First-principles data

Crystal  Symmetry  Functional  Result
Na6PdCl8  Fm-3m  DFT (r2SCAN)  unit cell volume 1385 Å³; number of formula units Z 4
SrGeIrO₅  No. 15  DFT (r2SCAN)  unit cell volume (Z = 4) 409.6 Å³
LiCrBr₃  No. 161  r2SCAN+rVV10  volume of the conventional unit cell (hexagonal axes, Z = 6) 697.2 Å³
BaLa₂S₆  No. 31  r2SCAN+rVV10  volume of the unit cell 452.7 Å³; number of atoms in the cell 18; volume per atom 25.15 Å³
Cu₆BrCl₅  No. 157  DFT (LDA)  unit cell volume (Z = 1) 222.2 Å³
BaTaNO2  P4mm  DFT (r2SCAN)  unit-cell volume 71.44 Å³; number of formula units Z 1
Sn2SiGeO8  Pm  DFT-PBE  volume of the conventional unit cell 128.2 Å³; number of formula units Z 1; volume per atom 10.68 Å³
Co₃GeSi₂  No. 26  DFT (r2SCAN)  conventional cell volume (Z = 4) 288.0 Å³; volume per atom 12.00 Å³
Rb2PbNpBr8  P2/m  r2SCAN+U  unit cell volume (12 atoms) 497.9 Å³; volume per atom 41.49 Å³
SrCa₂O₃  No. 164  r2SCAN0  unit cell volume 88.20 Å³; number of atoms in the cell 6; volume per atom 14.70 Å³
LaGeAl₃  No. 107  PET-MAD-S 1.6 (machine-learned potential)  cell volume (10 atoms) 205.2 Å³
chalcopyrite CaGeN₂  -  SevenNet-l3i5 (machine-learned potential)  unit cell volume 216.6 Å³; number of formula units Z 4
TiCuGaAl  No. 47  DFT (LDA)  volume of the conventional unit cell (Z = 1) 54.65 Å³
GeSiN₂O  No. 8  SCAN  unit cell volume 128.8 Å³; number of formula units Z 2; volume per atom 12.88 Å³
Y₂Ni₄GaSi₃  No. 115  DFT (r2SCAN)  cell volume V 149.6 Å³; number of formula units Z 1
La2NiRhO6  P21/c  r2SCAN+U  unit cell volume (Z = 2) 245.8 Å³
dolerophanite (Cu₂O(SO₄))  -  BEEF-vdW  unit cell volume (Z = 4) 409.3 Å³
Al₄AsTe₃  No. 139  hybrid DFT (HSE06)  unit cell volume (Z = 2) 365.9 Å³; volume per atom 22.87 Å³
WNi3Pd  Cm  DFT-PBEsol  volume of the unit cell 121.5 Å³; number of atoms in the cell 10
V₄CrN₅  No. 87  DFT-PBEsol  volume of the conventional unit cell (Z = 2) 169.1 Å³
Al₂GeTe  No. 122  DFT (r2SCAN)  unit cell volume (16 atoms) 428.2 Å³
TiAg  No. 129  DFT-PBE  unit cell volume 68.91 Å³; number of atoms in the cell 4
Heusler TiRu2Al  Fm-3m  DFT-PBEsol  unit cell volume (Z = 4) 219.5 Å³
ZnIr2Ga  Fm-3m  MS2  unit cell volume (16 atoms) 215.2 Å³